Calculated properties

* Y3InTe6 (I41/amd), (001) surface: DFT (r2SCAN) specific surface energy 0.3 J/m2
* AlB2-type ZrB$_{2}$(10$\bar{1}$2): DFT (r2SCAN) specific surface energy 3.5 J/m2
* monoclinic Zr$_{2}$ON$_{2}$(40$\bar{1}$) (C2/m): DFT (r2SCAN) specific surface energy 1.4 J/m2
* rhombohedral Na$_{3}$Li(CN$_{2}$)$_{2}$(02$\bar{2}$1) (R$\bar{3}$): DFT (r2SCAN) specific surface energy 0.3 J/m2
* orthorhombic AgZrNS(001) (Pmmn): DFT (r2SCAN) specific surface energy 0.6 J/m2
* trigonal Fe$_{10}$Al$_{6}$B(2$\bar{1}$$\bar{1}$1) (P$\bar{3}$1m): DFT (r2SCAN) specific surface energy 2.0 J/m2
* La2MnIr3 (R-3m), (0001) surface, ending in half a plane of Mn over La: DFT (r2SCAN) specific surface energy 1.5 J/m2
* monoclinic Nb$_{8}$V$_{2}$Mo(110) (C2/m), 8.7 Å thick film: vdW-DF3-opt2 (remark: doubtful: it includes the strain energy of another functional's geometry) specific surface energy 2.7 J/m2
* monoclinic Sc$_{3}$AsSe$_{2}$(010) (C2/m), 11.5 Å thick film: DFT (r2SCAN) specific surface energy 1.3 J/m2
* orthorhombic Zr$_{2}$TiN(100) (Immm), 9.9 Å thick film: r²SCAN+SOC (remark: doubtful: it includes the strain energy of another functional's geometry) specific surface energy 2.3 J/m2
* cubic YPb$_{3}$(111) (Pm$\bar{3}$m): DFT (r2SCAN) specific surface energy 0.4 J/m2
* tetragonal Th$_{2}$Co$_{2}$In(201) (P4/mbm), spin polarization neglected: DFT (r2SCAN) specific surface energy 1.1 J/m2